Simulation summary

CHGNet 0.3.0 (machine-learned potential) predicts that δ-TaN has a cell volume V of 86.75 Å³ and a number of formula units Z of 4.
r2SCAN meta-GGA gives CrIr3 (P63/mmc) (remark: doubtful) a volume of the conventional unit cell of 109.4 Å³ and a number of formula units Z of 2.
PBE+D3(BJ) predicts that TiSnS2Se2 (Pm) has a unit cell volume of 133.8 Å³ and a number of formula units Z of 1.
PET-MAD-S 1.6+D3(BJ) (machine-learned potential) gives antifluorite Mg2Ge (Fm-3m) a cell volume (12 atoms) of 253.1 Å³.
r²SCAN+rVV10 gives RbGe2SiP3 (Pmc2_1) a unit-cell volume (14 atoms) of 361.5 Å³ and a volume per atom of 25.82 Å³.
PET-OMAD-S (machine-learned potential) predicts that MgAg2 (P63/mmc) has a volume of the conventional unit cell of 224.8 Å³ and a number of formula units Z of 4.
PET-MAD-S 1.6 (machine-learned potential) predicts that LuGaC (P2_1/m) has a unit cell volume (6 atoms) of 89.01 Å³.
GGA-PBEsol predicts that SiGe (P2_1) has a volume of the unit cell of 276.8 Å³ and a number of formula units Z of 6.
GGA-PBEsol gives ScCu2PS2 (I4/mmm) a volume of the conventional unit cell (Z = 2) of 212.8 Å³.
r2SCAN meta-GGA gives AlGaGe4Sb2 (I-4) a unit cell volume of 419.6 Å³, a number of formula units Z of 2 and a volume per atom of 26.23 Å³.
GGA-PBE predicts that ordered Ba0.5Ca0.5SnO3 (P4/mmm) has a volume of the conventional unit cell (10 atoms) of 140.5 Å³.
HISS predicts that SrCa2Zn2 (Cmmm) has a cell volume of 332.2 Å³ and a number of formula units Z of 2.
r2SCAN meta-GGA gives CuInS2 (R3m) a volume of the conventional unit cell (hexagonal axes, 12 atoms) of 235.3 Å³.
HSE06 hybrid DFT gives ordered Al0.5In0.5P0.25As0.25Sb0.5 (Cm) a volume of the unit cell (16 atoms) of 447.0 Å³.
DFT-LDA gives D023 TiAl3 (I4/mmm) a unit-cell volume (Z = 4) of 238.2 Å³ and a volume per atom of 14.89 Å³.
optB88-vdW gives LiPd2H (Fd-3m) a unit cell volume of 498.2 Å³ and a number of formula units Z of 8.
HISS predicts that MgScTiCSn (Pmmm) has a cell volume V of 82.77 Å³, a number of formula units Z of 1 and a volume per atom of 16.55 Å³.
r2SCAN meta-GGA predicts that CuWMoO7 (P-1) has a unit-cell volume (Z = 4) of 524.8 Å³ and a volume per atom of 13.12 Å³.
r2SCAN meta-GGA gives Ba2CuSe3 (P4/nmm) a unit cell volume of 325.9 Å³ and a number of formula units Z of 2.
r2SCAN meta-GGA gives Ga5PAs2Sb2 (R3m) a unit cell volume (hexagonal axes) of 738.5 Å³ and a number of formula units Z of 3.
GGA-PBEsol gives TaPd5 (C2/m) a volume of the conventional unit cell (12 atoms) of 177.8 Å³.
vdW-DF-cx predicts that SiSe2 (P-3m1) has a conventional cell volume (3 atoms) of 63.97 Å³.
GGA-PBEsol gives Ga2AlN3 (P63mc) a unit cell volume of 132.8 Å³ and a number of formula units Z of 2.
SevenNet-0 (machine-learned potential) predicts that BaSrCoNiO5 (Pmmm) has a volume of the conventional unit cell of 121.4 Å³ and a number of formula units Z of 1.